Simulation summary

Si on Ga's site in Sr2GaNbO6 (I4/m) was studied in r2SCAN with HSE06 band edges (remark: further charges may be stable), where its ZPL energy for hole capture by the 0 charge state equals 4.21 eV, its Franck-Condon shift d_FC for capture of a hole by a center of charge 0 equals 0.86 eV, its mean phonon energy ħω for hole capture at q = 0 equals 80 meV, its lower bound on the Huang–Rhys factor S for hole capture in charge state 0 equals 10.7, its classical barrier for nonradiative hole capture in charge state 0 equals 3.28 eV and its E_em (radiative h⁺ capture, initial charge 0) equals 3.35 eV.